First-principles data

Crystal  Symmetry  Method  Result
Hf3 O8 Zr1  No. 71  DFT (PBE)  unit cell volume 306.9 Å³; number of formula units Z 2
Ba2 F3 N3 Ti2  No. 8  DFT (PBE)  unit cell volume 302.5 Å³; number of atoms in the cell 20
Au1 Sb1 Sn1  No. 156  DFT (r2SCAN)  unit cell volume 74.69 Å³; number of atoms in the cell 3; volume per atom 24.90 Å³
α-Ga$_2$O$_3$  No. 167  PET-MAD-S 1.6 (machine-learned potential)  unit cell volume (hexagonal axes) 289.9 Å³; number of atoms in the cell 30
Cl1 Cs2 Li1 O1  No. 123  DFT (PBEsol)  unit cell volume 133.2 Å³; number of formula units Z 1; volume per atom 26.64 Å³
ZnGeC  P1  DFT (r2SCAN)  unit cell volume (Z = 24) 1184 Å³
Al5InGa2Sb2As6  Pm  PBE+rVV10L  unit cell volume (16 atoms) 408.8 Å³
As2 Sb2 Te3  No. 166  r2SCAN+rVV10  unit cell volume (hexagonal axes) 583.8 Å³; number of formula units Z 3
rock-salt InN  No. 225  DFT (PBEsol)  unit cell volume (8 atoms) 100.6 Å³; volume per atom 12.57 Å³
Co3 Cu5  No. 10  EAM (force field)  unit cell volume 92.31 Å³; number of atoms in the cell 8
bcc Rb  -  revPBE  unit cell volume 198.5 Å³; number of atoms in the cell 2; volume per atom 99.27 Å³
S1 Se1 Zn2  No. 156  Stillinger-Weber (force field)  unit cell volume 257.1 Å³; number of formula units Z 3
K1 O3 Sb1  No. 148  DFT (PBE)  unit cell volume (hexagonal axes) 483.5 Å³; number of atoms in the cell 30; volume per atom 16.12 Å³
Cd4 Nb1 Ta5  No. 65  DFT (PBEsol)  unit cell volume 374.5 Å³; number of formula units Z 2
Cl2 O1 Pd2  No. 141  hybrid DFT (HSE06)  unit cell volume 403.8 Å³; number of formula units Z 4; volume per atom 20.19 Å³
Cu2 Hf1 S1 Se2  No. 12  PET-MAD-S 1.6+D3(BJ) (machine-learned potential)  unit cell volume (Z = 4) 472.5 Å³; volume per atom 19.69 Å³